* CsNaVCl6 (space group C2): DFT-HSE06 largest sphere-integrated V moment magnitude 0.95 Bohr magnetons
* Mg31NiO32 (space group Pm-3m): DFT-HSE06 largest sphere-integrated Ni moment magnitude 1.71 Bohr magnetons
* K2Mn3Cl8 (space group R-3m): DFT-HSE06 largest sphere-integrated Mn moment magnitude 4.51 Bohr magnetons
* SrMoF5 (space group C2/c): DFT-HSE06 largest sphere-integrated Mo moment magnitude 1.70 Bohr magnetons
* Cu2FeI4 (space group I-42m): DFT-HSE06 largest sphere-integrated Fe moment magnitude 3.58 Bohr magnetons
* Mn3Pa2O8 (space group C2/m): DFT-HSE06 largest sphere-integrated Mn moment magnitude 4.25 Bohr magnetons
* MnPaCl6 (space group P-31m): DFT-HSE06 largest sphere-integrated Mn moment magnitude 4.49 Bohr magnetons, largest sphere-integrated Pa moment magnitude 0.89 Bohr magnetons
* Pb2Cu2Cl7 (space group C2/m): DFT-HSE06 largest sphere-integrated Cu moment magnitude 0.36 Bohr magnetons, largest sphere-integrated Cl moment magnitude 0.11 Bohr magnetons
* Cs4KHg3F12 (space group Im-3m): DFT-HSE06 largest sphere-integrated Hg moment magnitude 0.12 Bohr magnetons
* VO(SeO3)·H2O (space group P-1): DFT-HSE06 largest sphere-integrated V moment magnitude 0.71 Bohr magnetons, largest sphere-integrated O moment magnitude 0.12 Bohr magnetons
* alpha-Nb3Br8: DFT-HSE06 largest sphere-integrated Nb moment magnitude 0.19 Bohr magnetons
* MgMn4O8 (space group R-3m): DFT-HSE06 largest sphere-integrated Mn moment magnitude 4.29 Bohr magnetons